DFT results

tetragonal Ac<sub>2</sub>O<sub>4</sub>Zn (I4/mmm); DFT-r2SCAN; conventional cell volume 208.4 Å³; number of atoms in the cell 14
orthorhombic NbPdSi (Pnma); PET-OMat-S (machine-learned potential); volume of the unit cell 183.7 Å³; number of atoms in the cell 12
hexagonal Pb<sub>3</sub>Sn (P6<sub>3</sub>/mmc); DFT-PBEsol; volume of the unit cell (8 atoms) 231.9 Å³
tetragonal Co<sub>2</sub>V<sub>2</sub>Zr (I4/mmm); DFT-PBEsol; unit cell volume (10 atoms) 142.6 Å³
orthorhombic Ni<sub>2</sub>Sc<sub>2</sub>Si (Immm); r2SCAN+rVV10; conventional cell volume 151.3 Å³; number of atoms in the cell 10
tetragonal F<sub>5</sub>Fr<sub>2</sub>NbO (I4mm); DFT-r2SCAN; volume of the unit cell (18 atoms) 413.8 Å³; volume per atom 22.99 Å³
beta-Ti; GFN1-xTB (tight binding); cell volume 35.44 Å³; number of atoms in the cell 2
tetragonal Al<sub>3</sub>AuLa (I4mm); BLYP; cell volume V 223.5 Å³; number of formula units Z 2